Simulation summary

Within the Bethe-Salpeter equation (on r2SCAN's bands), cadmium chromate (CdCrO4) (Cmcm) is found to have a BSE binding energy of the lowest singlet exciton of 1.248 eV, an energy of the first bright exciton relative to the lowest singlet exciton of 316 meV, a total oscillator strength f_tot of the first bright exciton of 0.39 per nm³ and an exciton singlet–triplet splitting of 459.2 meV. KLiO (P4/nmm) was studied in the Bethe-Salpeter equation (on r2SCAN's bands), where its BSE binding energy of the lowest singlet exciton equals 0.710 eV, its energy of the first bright exciton relative to the lowest singlet exciton equals 0.000 meV, its energy difference ΔE between the first non-dark singlet state and the lowest singlet state equals 0.000 meV, its total oscillator strength f_tot of the first bright exciton equals 2.14 per nm³, its lowest bright exciton oscillator strength for optimally polarised light equals 3.2 per nm³ and its exciton singlet–triplet splitting equals 87.7 meV. NaGaCl4 (P212121) (gap: G0W0) was studied in the Bethe-Salpeter equation (on r2SCAN's bands), where its BSE binding energy of the lowest singlet exciton equals 1.534 eV, its energy of the first bright exciton relative to the lowest singlet exciton equals 110 meV, its energy difference ΔE between the first non-dark singlet state and the lowest singlet state equals 9 meV, its total oscillator strength f_tot of the first bright exciton equals 0.17 per nm³, its lowest bright exciton oscillator strength for optimally polarised light equals 0.5 per nm³ and its exciton singlet–triplet splitting equals 335.3 meV. Within the Bethe-Salpeter equation (on r2SCAN's bands), SbOCl (P21/m) is found to have a BSE binding energy of the lowest singlet exciton of 0.377 eV, an energy of the first bright exciton relative to the lowest singlet exciton of 0.000 meV, a total oscillator strength f_tot of the first bright exciton of 1.98 per nm³ and a lowest bright exciton oscillator strength for optimally polarised light of 6.0 per nm³. Within the Bethe-Salpeter equation (on r2SCAN's bands), LTB (Li2B4O7) (I4_1cd) (gap: G0W0) is found to have a BSE binding energy of the lowest singlet exciton of 1.274 eV, an energy of the first bright exciton relative to the lowest singlet exciton of 79 meV, an energy difference ΔE between the first non-dark singlet state and the lowest singlet state of 0.000 meV, a total oscillator strength f_tot of the first bright exciton of 0.84 per nm³, a lowest bright exciton oscillator strength for optimally polarised light of 1.3 per nm³ and an exciton singlet–triplet splitting of 501.6 meV. RbCa2ScO4 (Cmmm) (gap: G0W0) was studied in the Bethe-Salpeter equation (on r2SCAN's bands), where its BSE binding energy of the lowest singlet exciton equals 0.515 eV, its energy of the first bright exciton relative to the lowest singlet exciton equals 471 meV and its exciton singlet–triplet splitting equals 66.0 meV. Within the Bethe-Salpeter equation (on r2SCAN's bands), Ruddlesden–Popper Sr3Ti2O7 (gap: G0W0) is found to have a BSE binding energy of the lowest singlet exciton of 0.330 eV, an energy of the first bright exciton relative to the lowest singlet exciton of 3 meV, an energy difference ΔE between the first non-dark singlet state and the lowest singlet state of 3 meV, a total oscillator strength f_tot of the first bright exciton of 0.34 per nm³, a lowest bright exciton oscillator strength for optimally polarised light of 0.5 per nm³ and an exciton singlet–triplet splitting of 11.0 meV. disodium tungstate (Na2WO4) (C2/c) (gap: G0W0) was studied in the Bethe-Salpeter equation (on r2SCAN's bands), where its BSE binding energy of the lowest singlet exciton equals 1.988 eV, its energy of the first bright exciton relative to the lowest singlet exciton equals 86 meV, its energy difference ΔE between the first non-dark singlet state and the lowest singlet state equals 86 meV, its total oscillator strength f_tot of the first bright exciton equals 0.12 per nm³, its lowest bright exciton oscillator strength for optimally polarised light equals 0.4 per nm³ and its exciton singlet–triplet splitting equals 518.2 meV. trisodium vanadate (Na3VO4) (Pmn2_1) (gap: HSE06) was studied in the Bethe-Salpeter equation (on r2SCAN's bands), where its BSE binding energy of the lowest singlet exciton equals 3.403 eV, its energy of the first bright exciton relative to the lowest singlet exciton equals 360 meV, its total oscillator strength f_tot of the first bright exciton equals 0.23 per nm³, its lowest bright exciton oscillator strength for optimally polarised light equals 0.7 per nm³ and its exciton singlet–triplet splitting equals 341.3 meV. In2Al2Si3O10 (Fdd2) (gap: G0W0) was studied in the Bethe-Salpeter equation (on r2SCAN's bands), where its BSE binding energy of the lowest singlet exciton equals 1.255 eV, its energy of the first bright exciton relative to the lowest singlet exciton equals 0.000 meV, its energy difference ΔE between the first non-dark singlet state and the lowest singlet state equals 0.000 meV, its total oscillator strength f_tot of the first bright exciton equals 2.99 per nm³, its lowest bright exciton oscillator strength for optimally polarised light equals 9.0 per nm³ and its exciton singlet–triplet splitting equals 1145.7 meV.